r2SCAN run on triclinic Zn2FeV3O11 (P-1), (011) surface plane finished: surface ionization energy = 7.51 eV
HISS+SOC run on monoclinic ordered HfS0.5Se1.5 (P2/m), freestanding sheet, number of layers: 2 finished: surface ionization energy = 6.38 eV
r2SCAN run on monoclinic Li2Ti6O13 (C2/m), (010) surface plane, top layer Li2Ti6O13, then Li2Ti6O13, from the bulk band edges finished: surface ionization energy = 7.25 eV
HSE06 run on hexagonal Ba12Cl5F19 (P-62m), (10-10) surface plane, top layer Cl, then Ba, from the bulk band edges finished: surface ionization energy = 7.53 eV
r2SCAN+rVV10 run on triclinic C28H28CdCl2N8 (P-1), (100) surface plane, top layer a half layer of H, then CH, CH (out of C2H3Cl), C (out of 3 C), H, C, CH, 2 C (out of 3 C), CH2Cl (out of C2H3Cl), H, H, H, C2N2, a half layer of H and H, from the bulk band edges finished: surface ionization energy = 5.52 eV
r2SCAN+SOC run on trigonal SrMgZn2Ge2 (P-3m1), (11-20) surface plane, 8.6 Å thick film finished: surface ionization energy = 3.33 eV
HSE06 run on monoclinic SrZnTi2O6 (C2/c), (010) surface plane, top layer Zn, then 2 O and Sr, from the bulk band edges finished: surface ionization energy = 6.80 eV
mTASK run on BeGeN2, (110) film, about 7 Å thick (on the ordered crystal's own axes), with Ca for the outermost Be finished: ionization energy = 2.16 eV
r2SCAN+rVV10 run on monoclinic SrSe2F10 (C2/c), (100) surface plane, top layer F, then F and Se, from the bulk band edges finished: surface ionization energy = 8.38 eV
r2SCAN+rVV10 run on CuMgHg2GaTe5 (C2221), (010) surface finished: surface ionization energy = 5.07 eV
PBEsol run on CoCl3, V_Co[0] in a sheet, periodic cell with 32 atoms finished: ionization energy = 6.65 eV
r2SCAN+rVV10 run on tetragonal ordered Hg0.5Zn0.5Te (I-42d), (110) surface plane, 13.4 Å thick film finished: surface ionization energy = 5.24 eV
HSE06 run on orthorhombic TaMoO4 (Cmmm), (111) surface plane, top layer 2 O, then TaMo, from the bulk band edges finished: surface ionization energy = 5.18 eV
HSE06 run on tetragonal ordered GaSb0.5P0.5 (I-42d), (101) surface plane, top layer Sb, then Ga, from the bulk band edges finished: surface ionization energy = 4.70 eV
PBEsol run on B1 PbTe, (110) surface plane, 13.7 Å thick film finished: surface ionization energy = 4.74 eV [measured: PbTe (Fm-3m): surface ionisation energy 5 eV (photoemission threshold)]
r2SCAN run on monoclinic Ag2P2O7 (C2/m), (11-1) surface plane, top layer O, then O, from the bulk band edges finished: surface ionization energy = 7.83 eV
r2SCAN run on orthorhombic GaTaO4 (Cmmm), (010) surface plane, top layer O, then GaTaO2, from the bulk band edges finished: surface ionization energy = 7.50 eV
r2SCAN run on ternary skutterudite Rh2Ge3Se3 (R-3), (10-11) surface plane, top layer a half layer of Ge2Se2, then GeSe2, Ge, 4 Rh, Ge, GeSe2, Ge2Se2 and GeSe2, from the bulk band edges finished: surface ionization energy = 4.94 eV
r2SCAN+U run on Cu3Nb7O19 (C2), (100) surface finished: surface ionization energy = 6.36 eV
PBEsol run on tetragonal Mg2AgAlSe4 (I-42m), (100) surface plane, 11.9 Å thick film finished: surface ionization energy = 5.93 eV
HSE06 run on tetragonal NaS2 (I-42d), (110) surface plane, top layer S, then 2 S, from the bulk band edges finished: surface ionization energy = 6.52 eV
r2SCAN run on tetragonal ordered PbTe0.2S0.8 (I4/m), (001) surface plane finished: surface ionization energy = 4.71 eV
HSE06 run on δ-GeS2, (110) surface plane, top layer S, then Ge, from the bulk band edges finished: surface ionization energy = 6.89 eV
HSE06 run on PbZnSeTe, In substituting for Pb in a sheet, 1 in 9 (remark: doubtful) finished: ionization energy = 5.75 eV
HISS run on CdSiSb2, (110) slab, ≈9-Å-thick layer with the outermost Sb substituted by P, indices in the ordered crystal's lattice basis finished: ionization energy = 5.46 eV
r2SCAN+rVV10 run on orthorhombic SrSnO2 (Pmmn), (001) surface plane finished: surface ionization energy = 5.28 eV
r2SCAN run on tetragonal ordered Hf0.5Ti0.5O2 (I-4m2), (001) surface plane, top layer O, then Hf, from the bulk band edges finished: surface ionization energy = 6.88 eV
r2SCAN run on Sr2BiIrO6 (R-3), (11-20) surface, ending in O over O and O, from the bulk band edges finished: surface ionization energy = 4.51 eV
HSE06 run on Cu2Ga2Se3S (C2), (11-1) surface, ending in Cu over GaSe2, from the bulk band edges finished: surface ionization energy = 5.68 eV
HSE06 run on triclinic Cu4NiSi2S7 (P1), (-111) surface plane, top layer S, then Cu and S, from the bulk band edges finished: surface ionization energy = 6.94 eV
HSE06 run on monoclinic Li2SnSe3 (Cc), (11-1) surface plane, top layer 2 Se, then 2 Li, from the bulk band edges finished: surface ionization energy = 6.36 eV
r2SCAN run on KZnP, (11-20) film, about 10 Å thick (on the ordered crystal's own axes) finished: ionization energy = 3.69 eV